formula & symmetry & theory & result \\
\hline
monoclinic MgO7Si2Sr2 & P21/c, no. 14 & hybrid DFT (HSE06) & volume of the unit cell (48 atoms) 658.1 Å³ \\
Fe5Al3 & Im-3m & DFT-PBEsol & volume of the unit cell 178.6 Å³; number of atoms in the cell 16 \\